Simulation summary

a-Si₀.₇₅Ca₀.₂₅O₀.₆₈₃N₀.₇₁₁
functional: r2SCAN+rVV10
remark: a learned potential made the glass; this method failed its lab check; its conductivities tend to be low
thermal conductivity (Allen-Feldman, 600 K): 1.18 W m⁻¹ K⁻¹